DFT results

Sc₄NiZnGa₂ (space group No. 166); r2SCAN; shear modulus 50.0 GPa; Young's modulus 127 GPa; Poisson ratio 0.27; density 5.16 g/cm³; hydrostatic bulk modulus 92.7 GPa; universal anisotropy index 0.77
AgAl₃ (space group No. 59); r2SCAN; shear modulus 51.9 GPa; Young's modulus 133 GPa; Poisson ratio 0.28; density 4.85 g/cm³; hydrostatic bulk modulus 99.0 GPa; universal anisotropy index 0.05